Within r2SCANh, TiTeO<sub>4</sub> (space group Pna2<sub>1</sub>, orthorhombic) is found to have a volume of 12 Å³ per atom.
Within r2SCAN, CoMn5S4 (space group Pmm2) is found to have a volume of 19 Å³ per atom.
Within r2SCAN, Sr2UP2O10 (space group C2/m) is found to have a volume of 14 Å³ per atom.
Within r2SCAN-L, Sb<sub>2</sub>InSn (space group P4/mmm, tetragonal) (biaxially strained by -3% in the (001) plane) is found to have a volume of 27 Å³ per atom.
Within r2SCAN, SrK<sub>2</sub>P<sub>2</sub>O<sub>6</sub> (space group C2/m, monoclinic) is found to have a volume of 16 Å³ per atom.
SnAg<sub>5</sub>Mg (space group C2/c, monoclinic) was studied in r2SCAN, where its volume equals 19 Å³ per atom.
AlGaMgSe<sub>4</sub> (space group I-4, tetragonal) was studied in r2SCAN+rVV10, where its volume equals 25 Å³ per atom.
Within PBEsol+U, V<sub>2</sub>GaInO<sub>8</sub> (space group C2/m, monoclinic) is found to have a volume of 13 Å³ per atom.